First-principles data

Calculations on interstitial O in Sr2RhTaO6 in I4/m with r2SCAN with HSE06 band edges (remark: further charges may be stable) yield a no. of unpaired electrons for defect charge 0 of 0.00, a no. of unpaired electrons for defect charge -1 of 1 and a no. of unpaired electrons for defect charge -2 of 0.00. Calculations on Sc₂InSi in P2₁/m with r2SCAN meta-GGA yield a theoretical VBM–CBM gap of 0.00 eV. Calculations on AmPd₂ in Fd3̄m with r2SCAN meta-GGA yield a magnetization M of 2.34 μ_B/atom. Calculations on Y₅SnBi₄ in I4/m with r2SCAN+rVV10 yield an unscreened Drude plasma frequency ħω_p of 2.88 eV, a lowest principal unscreened plasma frequency of 2.80 eV, a lowest volume plasmon energy Ep of 14.75 eV, a solar absorptance of an opaque sample of 58 %, a luminous transmittance T_lum for a 10 nm thin film of 42 % and a hyperbolic window width of 0.00 eV. Calculations on RhZnGa in C2/m with r2SCAN meta-GGA yield a hyperbolic window width of 0.00 eV and a mean ε2 over 800–2500 nm (interband only, no Drude term) of 34. With r2SCAN+rVV10, we obtain for LaMgTe2 in Amm2 a DOS at EF with SOC of 0.12 per eV per atom. With HSE06 hybrid DFT, we obtain for TaIBr₄ in Pmmn a theoretical min. direct gap of 3.03 eV. Calculations on LiAuTe in F4̄3m with r2SCAN+rVV10 yield a shear modulus of elasticity of 21 GPa and a Young's modulus E of 56 GPa.